Formula	Symmetry	Case	Theory	Remark	Result
K2Li3IrO6	C2/m	-	r²SCAN	-	energy above the hull (EAH) 83 meV/atom; cohesive energy of the solid 4.02 eV per atom; density 4.14 g cm⁻³; formation energy with SOC -1.477 eV per atom
Ag3Cu2Sr	No. 191	-	r²SCAN	-	worst-axis ρ_0λ 15.2 ×10⁻¹⁶ Ω m²
NbIr3(110) on top of BeTe(110)	-	-	r²SCAN+rVV10	-	shortest nearest-neighbor distance across the interface 2.16 Å; interface dipole potential step ΔV 0.708 eV
MnBa2Se4	No. 69	-2% uniaxial deformation along [100]	HSE	not the ground state	calculated electronic band gap 0.0 eV
Sn2GaCo3	No. 191	-	r²SCAN	-	density 8.23 g cm⁻³; energy above the convex hull of competing phases 75 meV/atom; cohesive energy of the solid 3.91 eV per atom; DOS(E_F) 0.39 per eV per atom
Ga5Ir6Sc	No. 65	-	r²SCAN	-	density of states at the Fermi level with spin-orbit coupling 0.28 per eV per atom
Zn2Pt2ZrSr	No. 164	-	r²SCAN	-	density of states at the Fermi level with spin-orbit coupling 0.66 per eV per atom
GdKGe2O6	No. 15	-	r²SCAN	-	mean K Bader volume 18.3 Å³; mean Gd Bader volume 14.7 Å³; mean Ge Bader volume 8.0 Å³; mean O Bader volume 16.4 Å³